tetragonal Ti₃ReNi₂ (space group P4/mmm) / HSE06 / lowest Γ-point phonon frequency excluding acoustic modes (imaginary reported as negative): 100.8 cm-1
orthorhombic CuCoHfS₄ (space group Imma) / r2SCAN / number of electrons in occupied 3d states per Cu atom: 9.7 / occupied Cu 3d band centre relative to the VBM: -2.12 eV / number of electrons in occupied 3d states per Co atom: 7.6 / occupied Co 3d band centre relative to the VBM: -2.01 eV / number of electrons in occupied 5d states per Hf atom: 2.6 / number of electrons in occupied 3p states per S atom: 4.7
monoclinic SnPO₃F (space group P2₁/c), mobile holes (h⁺) / HSE06 + spin-orbit coupling / (S²σ/τ)_max at T = 600 K: 21 ×10¹⁰ W/(m K² s) / (S²σ/τ)_max at T = 900 K: 30 ×10¹⁰ W/(m K² s)
trigonal CsKPdF₆ (space group P3m1) / r2SCAN / number of electrons in occupied 2p states per F atom: 5.6 / occupied F 2p band centre relative to the VBM: -2.32 eV
tetragonal Fe₃Co (space group P4/nmm) / r2SCAN / density of states within about 0.2 eV of the Fermi energy: 0.376 states/eV per atom / spin polarization ratio near the Fermi energy: -31.56 % / highest spin magnetic moment among all atomic sites: 2.932 μ_B
tetragonal ThNAt (space group P4/nmm), atomically thin sheet, 1 layer / optB86b-vdW (remark: doubtful: it includes the strain energy of another functional's geometry) / formation enthalpy: -1.84 eV atom⁻¹
monoclinic Al₂O₃(100)/Ba₂TiO₄(010) interface / r²SCAN+rVV10 with HSE06 band edges / valence-band offset (Al₂O₃ minus Ba₂TiO₄): -1.44 eV / conduction-band offset (Al₂O₃ minus Ba₂TiO₄): -0.56 eV
tetragonal Ni₁₄AlSb (space group P4/mmm) / r2SCAN / average volume per atom: 11.2 Å³/atom